{"compound": "NbWMo₆", "space_group": "Pmmm", "method": "MACE-MPA-0 (machine-learned potential)", "unit cell volume [Å³]": 128.2, "number of atoms in the cell": 8}
{"compound": "AgBiOSe", "space_group": "P4/nmm", "method": "rVV10", "unit cell volume [Å³]": 159.3, "number of formula units Z": 2}
{"compound": "SnSiGe₂", "space_group": "P4̄m2", "method": "GFN1-xTB (tight binding)", "unit cell volume [Å³]": 101.0, "number of formula units Z": 1}
{"compound": "stannite Cu₂HgGeS₄", "space_group": "I4̄2m", "method": "r2SCAN", "cell volume [Å³]": 318.2, "number of formula units Z": 2}